First-principles data

## a-Se-Te-Ge (26 at.% Te and 22 at.% Ge, balance Se)
r2SCAN with HSE06's shift results
remark: a learned potential made the glass
n at 1550 nm: 2.931

## a-Se-As-Ge-Te (31 at.% As, 24 at.% Ge and 8 at.% Te, balance Se)
r2SCAN with HSE06's shift results
remark: a learned potential made the glass
n at 1550 nm: 3.299

## a-Se-Te-Ge-In (29 at.% Te, 25 at.% Ge and 14 at.% In, balance Se)
r2SCAN with HSE06's shift results
remark: a learned potential made the glass
n at 1550 nm: 3.459

## a-Te-Ge (33 at.% Ge, balance Te)
r2SCAN with HSE06's shift results
remark: a learned potential made the glass
n at 1550 nm: 4.642

## a-Te-Ge-As (22 at.% Ge and 13 at.% As, balance Te)
r2SCAN with HSE06's shift results
remark: a learned potential made the glass
n at 1550 nm: 4.364

## a-Te-Ge-Sb (13 at.% Ge and 8 at.% Sb, balance Te)
r2SCAN with HSE06's shift results
remark: a learned potential made the glass
n at 1550 nm: 4.707

## a-Se-Ge-Te (28 at.% Ge and 22 at.% Te, balance Se)
r2SCAN with HSE06's shift results
remark: a learned potential made the glass
n at 1550 nm: 2.887

## amorphous Ge40Sb20Se40
r2SCAN with HSE06's shift results
remark: a learned potential made the glass
n at 1550 nm: 4.248